Computed values

With r2SCAN, we obtain for Cu5Na2S5 (No. 187) a magnetic moment of 0.00 μB per formula unit.
With r2SCAN, we obtain for Mn2Cs2O3 (No. 14) a magnetic moment of 0.00 μB per formula unit.
With r²SCAN+rVV10, we obtain for Sr3Tl2O4 (No. 164) a magnetic moment of 0.00 μB per formula unit.
With r2SCAN, we obtain for AlCu4K4F15 (No. 83) a magnetic moment of 0.00 μB per formula unit.
With r2SCAN, we obtain for W2GdTlO8 (No. 164) a magnetic moment of 7.00 μB per formula unit.
Calculations on Pd4Pr3Ge4 (No. 71) with r2SCAN (remark: 4f moments left out) yield a magnetic moment of 0.00 μB per formula unit.
Calculations on FeNaRb2F6 (No. 225) with r²SCAN+U yield a magnetic moment of 0.00 μB per formula unit.
Calculations on La3SbO7 (No. 63) with r2SCAN yield a magnetic moment of 0.00 μB per formula unit.
With r2SCAN, we obtain for Cu3SrSbO5 (No. 12) a magnetic moment of 0.00 μB per formula unit.
Calculations on RhIr8HgAl8 (P4/nmm) with r2SCAN yield a magnetic moment of 0.00 μB per formula unit.
With r²SCAN+rVV10, we obtain for Al2ZnSe3S (No. 166) a magnetic moment of 0.00 μB per formula unit.
With PBE, we obtain for Co13Rh4La6 (No. 229) (remark: another spin order may be lower) a magnetic moment of 17.69 μB per formula unit.
Calculations on La3Si (No. 62) with r2SCAN yield a magnetic moment of 0.00 μB per formula unit.
Calculations on AlCdLiTe3 (No. 21) with r²SCAN+rVV10 yield a magnetic moment of 0.00 μB per formula unit.
With LDA, we obtain for Fe2CuAlC (P4/mmm) (remark: another spin order may be lower) a magnetic moment of 0.81 μB per formula unit.
Calculations on W2LuLiO8 (No. 13) with r2SCAN yield a magnetic moment of 0.00 μB per formula unit.
With r2SCAN, we obtain for Na2ReO4 (Fd-3m) a magnetic moment of 1.00 μB per formula unit.
Calculations on NiLiNaCsO2 (No. 119) with r2SCAN (remark: another spin order may be lower) yield a magnetic moment of 1.00 μB per formula unit.
With r2SCAN, we obtain for CoMgO2 (No. 123) (remark: other calculations of this phase find no net moment) a magnetic moment of 1.51 μB per formula unit.
Calculations on PtY2Se4 (No. 14) with r²SCAN+rVV10 yield a magnetic moment of 0.00 μB per formula unit.
With PBEsol, we obtain for CsCl-type CoTi a magnetic moment of 0.68 μB per formula unit.
With r²SCAN+rVV10, we obtain for BiSmTe3 (No. 160) (remark: 4f moments left out) a magnetic moment of 0.00 μB per formula unit.
Calculations on Heusler GaMnRu2 with revTPSS (remark: in its own antiferromagnetic order) yield a magnetic moment of 0.00 μB per formula unit.
With r2SCAN, we obtain for RbSr3Pt8 (R3m) a magnetic moment of 0.00 μB per formula unit.
With r2SCAN, we obtain for Mn5Li3Te8 (No. 115) a magnetic moment of 22.00 μB per formula unit.
Calculations on rocksalt EuTe (No. 225) with r²SCAN+rVV10 yield a magnetic moment of 7.0 μB per formula unit.
Calculations on V4C2N (No. 91) with r2SCAN yield a magnetic moment of 0.00 μB per formula unit.
Calculations on 2H-NbS2 (No. 194) with r²SCAN+rVV10 yield a magnetic moment of 0.00 μB per formula unit.
Calculations on Y2ErAuZn2 (P-3m1) with HSE12 (remark: another spin order may be lower) yield a magnetic moment of 3.18 μB per formula unit.
With r²SCAN+rVV10, we obtain for GeAs4S4 (No. 88) a magnetic moment of 0.00 μB per formula unit.
Calculations on Hf3Sc2N4 (No. 164) with r2SCAN yield a magnetic moment of 0.00 μB per formula unit.
Calculations on Sc4AsSe3 (I4/mmm) with r2SCAN yield a magnetic moment of 0.00 μB per formula unit.